First-principles data

According to r2SCAN+rVV10, InBi3Ag3Se8 (R-3m) has a per-atom electron population of the occupied Ag(4d) states of 9.8, an Ag 4d-band center vs. E_F (occupied states) of -3.73 eV, a per-atom electron population of the occupied Bi(6s) states of 1.9, a Bi 6s-band center vs. E_F (occupied states) of -10.53 eV, a per-atom electron population of the occupied Bi(6p) states of 2.3 and a per-atom electron population of the occupied In(5s) states of 1.0.
According to r2SCAN+rVV10, TbHg(110) (Pm-3m) on Sr3P2O8(01-12) (R-3m), coincidence cell 2 (remark: this method failed a lab check: work of separation) has a work of separation W_sep of 1.62 J/m2.
According to r2SCAN+U, Co3Mg2O8 (P6_3mc) has a ratio of bulk to shear moduli (K/G) of 2.31, a v_l of 7.52 km s⁻¹, a shear-wave speed c_s of 3.94 km s⁻¹, an average speed of sound of 4.41 km s⁻¹, a θ_Debye of 613 K and a minimum lattice thermal conductivity κ_min of 1.9 W/m·K.
According to r²SCAN, YCoZn11 (C2/m) has a minimum cobalt–zinc bond distance d_min of 2.50 Å, a Zn–Zn nearest-neighbor distance of 2.51 Å and a minimum yttrium–zinc bond distance d_min of 3.09 Å.
According to r2SCAN+rVV10, a-SiSe (atomic ratio Si:Se = 21:79) (remark: a learned potential made the glass) has an isochoric specific heat capacity from harmonic phonons at 100 K of 0.226 kJ/(kg K), an isochoric specific heat capacity from harmonic phonons at 150 K of 0.274 kJ/(kg K), an isochoric specific heat capacity from harmonic phonons at 200 K of 0.303 kJ/(kg K), an isochoric specific heat capacity from harmonic phonons at 250 K of 0.321 kJ/(kg K), an isochoric specific heat capacity from harmonic phonons at 300 K of 0.333 kJ/(kg K) and an isochoric specific heat capacity from harmonic phonons at 400 K of 0.346 kJ/(kg K).
According to r²SCAN, LaBaF6 (P-1) has a cell volume per atom of 15.9 Å³/atom.
According to r²SCAN, Nb4Ag2O11 (Cc) has a wavenumber of the most intense Raman band of 605 cm^-1, a Raman peak area percent (strongest line) of 11, a scattering efficiency of the strongest Raman line of 830 ×10⁻⁹ per cm per sr, a Raman efficiency (total) of 7900 ×10⁻⁹ per cm per sr and an average electronic contribution to the dielectric constant of 6.09.
At the r2SCAN+rVV10 level, ThSb (Pm-3m) shows a magnetic moment on the thorium atom of 0.34 Bohr magnetons.
According to r2SCAN+U, CrFeTl2F6 (I4/mmm) has a per-atom electron population of the occupied Cr(3d) states of 4.3, a normalized first moment of the occupied Cr 3d projected density of states about the VBM of -1.55 eV, a per-atom electron population of the occupied F(2p) states of 5.7 and a normalized first moment of the occupied F 2p projected density of states about the VBM of -5.69 eV.
According to HSE, BaCoS2O8 (R-3) has a theoretical direct gap E_g^dir of 5.03 eV and a volumetric mass density of 4.15 g/cc.
According to r²SCAN, SnPbTi2O6 (Amm2) has an effective mass of electrons of 0.99 m_0.
At the r²SCAN level, SnPt8Sr3 (R3m) shows a theoretical E_gap of 0.00 eV.
At the r2SCAN+rVV10 level, the interface between Pt(001) and V2O5(001) shows an interfacial distance of 1.94 Å.
According to r2SCAN+rVV10, NpBiBr6 (C2/m) has an E_hull of 77 meV atom⁻¹, an atomization energy per atom of 3.35 eV per atom, a volumetric mass density of 5.47 g/cc and a formation enthalpy with spin-orbit coupling of -1.227 eV per atom.
At the r²SCAN level, cobalt dissolved at low concentration in MAX-phase GaTi2C (remark: it replaces Ga; with a chemical potential of -0.89 eV for the replaced atom) shows a solution energy relative to the elemental solute of 1.24 eV.
At the r2SCAN+U level, MgFeV(P2O7)2 (P1) shows a depth of the other spin channel's band edge below the valence band maximum of 1.65 eV and an opposite-spin CBM relative to the overall CBM of 1.89 eV.